Computed values

Y$_{3}$ScAs$_{4}$ (space group Cmmm); r²SCAN; conventional cell volume (16 atoms): 378.9 Å³